Simulation summary

Hf4N in Pmna was studied in r²SCAN, where its volume of the unit cell (Z = 2) equals 184.5 Å³ and its volume per atom equals 18.45 Å³.
Within HSE06+D3, zirconium disulfide in P-3m1 is found to have a volume of the unit cell of 64.26 Å³ and a number of atoms in the cell of 3.
Within revPBE, ordered Sn<sub>0.5</sub>Ge<sub>0.5</sub>Te in R-3m is found to have a volume of the unit cell (hexagonal axes) of 365.0 Å³ and a number of atoms in the cell of 12.
Within r²SCAN, niobium vanadium carbide (NbVC) in P3m1 is found to have a volume of the unit cell (Z = 1) of 37.50 Å³.
Within r2SCAN+rVV10, CsBiGeTe<sub>3</sub> in P2<sub>1</sub>/m is found to have a volume of the unit cell of 468.1 Å³ and a number of atoms in the cell of 12.
Within HSE, calcium borohydride in P-4n2 is found to have a volume of the unit cell (Z = 2) of 251.7 Å³.
KAlGeO4 in I-4 was studied in SOGGA11, where its volume of the unit cell equals 247.7 Å³ and its number of atoms in the cell equals 14.
Mn2Fe3Co5 in P4/mmm was studied in MEAM (force field), where its volume of the unit cell (10 atoms) equals 115.0 Å³.
magnesium gallium nitride (Mg<sub>2</sub>Ga<sub>6</sub>N) in Fm-3m was studied in r²SCAN, where its volume of the unit cell equals 633.4 Å³ and its number of atoms in the cell equals 36.
indium gallium oxide (InGaO<sub>3</sub>) in R32 was studied in MACE-MPA-0 (machine-learned potential), where its volume of the unit cell (hexagonal axes, Z = 6) equals 346.5 Å³.
A15 triniobium aluminide in Pm-3n was studied in MS0, where its volume of the unit cell (8 atoms) equals 137.8 Å³.
Within r²SCAN, Y3As2S in Immm is found to have a volume of the unit cell of 282.2 Å³ and a number of formula units Z of 2.
Within revPBE+D3(BJ), indium gallium nitride (InGaN<sub>2</sub>) in P-4m2 is found to have a volume of the unit cell of 53.91 Å³ and a number of formula units Z of 1.
potassium sodium cobalt bromide (K<sub>3</sub>Na<sub>3</sub>CoBr<sub>8</sub>) in R-3m was studied in r2SCAN+U+rVV10, where its volume of the unit cell (hexagonal axes, Z = 3) equals 1384 Å³ and its volume per atom equals 30.75 Å³.
Within GGA-PBEsol, barium scandium hafnium oxide (Ba<sub>2</sub>ScHfO<sub>6</sub>) in Fm-3m is found to have a volume of the unit cell (Z = 4) of 572.7 Å³ and a volume per atom of 14.32 Å³.
scandium bismuth iron oxide (ScBi<sub>2</sub>FeO<sub>6</sub>) in R3 was studied in GGA-PBE, where its volume of the unit cell (hexagonal axes, 30 atoms) equals 407.3 Å³ and its volume per atom equals 13.58 Å³.
scandium indium gallium nitride (Sc<sub>2</sub>In<sub>2</sub>GaN<sub>5</sub>) in C2/m was studied in PET-OMat-S+D3(BJ) (machine-learned potential), where its volume of the unit cell equals 230.7 Å³, its number of formula units Z equals 2 and its volume per atom equals 11.53 Å³.
Within r²SCAN, Na2Pd3P3 in Immm is found to have a volume of the unit cell of 553.0 Å³ and a number of formula units Z of 4.
diyttrium carbide electride was studied in HSE12s, where its volume of the unit cell (hexagonal axes, Z = 3) equals 207.8 Å³.
silver bismuth magnesium oxide (AgBi<sub>2</sub>MgO<sub>6</sub>) in R3 was studied in r²SCAN, where its volume of the unit cell (hexagonal axes) equals 409.5 Å³ and its number of atoms in the cell equals 30.
Within HSE, potassium tetratitanate in C2/m is found to have a volume of the unit cell of 802.2 Å³ and a number of atoms in the cell of 60.
TiO2 in Fd-3m was studied in GGA-PBEsol, where its volume of the unit cell (24 atoms) equals 578.7 Å³.
niobium pentoxide in Pmmn was studied in SevenNet-l3i5+D3(BJ) (machine-learned potential), where its volume of the unit cell (Z = 2) equals 202.7 Å³.
Within r²SCAN, intermetallic Ni<sub>3</sub>OsIr<sub>2</sub>Pt<sub>2</sub> in P4/mmm is found to have a volume of the unit cell (8 atoms) of 105.8 Å³.